First-principles data

[PET-OMat-S (machine-learned potential)] Sr2MoAgO6 (C2/m, #12): unit cell volume (Z = 2) = 284.8 Å³
[GGA-PBEsol] LaGaTeSe (Pmc21, #26): unit cell volume = 206.2 Å³, number of formula units Z = 2
[optB88-vdW] NiAs-type IrSn (P63/mmc, #194): unit cell volume (Z = 2) = 82.22 Å³, volume per atom = 20.55 Å³
[SOGGA11] LaTl2BiSe4 (P2/m): unit cell volume = 246.3 Å³, number of formula units Z = 1, volume per atom = 30.79 Å³
[GGA-PBEsol] RhAuPb4 (I422, #97): unit cell volume = 280.2 Å³, number of atoms in the cell = 12, volume per atom = 23.35 Å³
[r2SCAN+rVV10] Sb2SiTe5 (P-1): unit cell volume (16 atoms) = 517.0 Å³
[r²SCAN] Mn5Ga3 (P63/mcm): unit cell volume (16 atoms) = 236.5 Å³
[r²SCAN] InZr2TiN5 (Cmc21, #36): unit cell volume (36 atoms) = 423.4 Å³
[rev-vdW-DF2] MoPt2Se3Te3 (Cm, #8): unit cell volume = 424.2 Å³, number of atoms in the cell = 18, volume per atom = 23.57 Å³
[GGA-PBE] ThIr3 (R-3m, #166): unit cell volume (hexagonal axes, Z = 9) = 667.8 Å³
[MACE-MPA-0 (machine-learned potential)] LuGaAl2O6 (Cm): unit cell volume (Z = 2) = 224.0 Å³
[r2SCAN+D3(BJ)-ATM] SnSi5C6 (P3m1): unit cell volume (12 atoms) = 133.8 Å³
[r²SCAN] Y2ScAlO6 (P21/c, #14): unit cell volume (Z = 2) = 224.2 Å³
[r2SCAN+U] Na5V2N2F10 (P-1, #2): unit cell volume = 566.2 Å³, number of atoms in the cell = 38, volume per atom = 14.90 Å³
[r2SCAN+rVV10] CsHg(NO3)Cl2 (P63/mmc): unit cell volume = 331.2 Å³, number of formula units Z = 2
[GGA-PBEsol] AgAlO2 (silver aluminate) (I-42d, #122): unit cell volume = 199.8 Å³, number of formula units Z = 4
[r²SCAN] Ti2SnB (P63/mmc, #194): unit cell volume = 127.8 Å³, number of formula units Z = 2
[optB88-vdW] gamma-TiCu (P4/nmm, #129): unit cell volume (4 atoms) = 57.16 Å³
[HSE] Ba3Hf2ZrO9 (Cmmm, #65): unit cell volume (Z = 2) = 438.4 Å³
[r2SCAN+rVV10] TlIn3Te2 (P3m1): unit cell volume (Z = 1) = 189.1 Å³
[GGA-PBEsol] K2SrPbSn2O7 (P3, #143): unit cell volume (Z = 1) = 264.3 Å³, volume per atom = 20.33 Å³
[GGA-PBEsol] SiGe (P3m1): unit cell volume = 424.4 Å³, number of formula units Z = 10
[GGA-PBEsol] CuSiP2 (I-42d, #122): unit cell volume (16 atoms) = 280.0 Å³
[r2SCAN+rVV10] Cr2Sn2S5 (Pc, #7): unit cell volume = 1475 Å³, number of formula units Z = 8